Computed values

Crystal & Space group & Functional & Remark & Result \\
\hline
KPrO2 (10-14)/calcium titanate (010) heterointerface, fit 2 & - & r²SCAN+rVV10 with HSE06 band edges & 4f levels left out & valence band step from CaTiO3 to KPrO2 -0.373 eV; conduction band step from CaTiO3 to KPrO2 0.725 eV \\
AlAu3Mg2 & Cmmm & r2SCAN & - & shortest Au–Al distance 2.67 Å; shortest Mg–Au distance 2.81 Å \\
V4Ag3O12 & P1 & r²SCAN shifted to the HSE06 gap & - & calculated absorption onset relative to the band gap 0.00 eV; absorption threshold for vertical transitions at α = 10 μm⁻¹ 0.86 eV; direct optical absorption coefficient α at λ = 589 nm 4.2 per μm; theoretical maximum power conversion efficiency of a 0.5 μm thick solar cell from direct absorption 25.9 % \\
La2GeWO8 & I-4 & r2SCAN & - & ΔEf -2.9 eV atom⁻¹ \\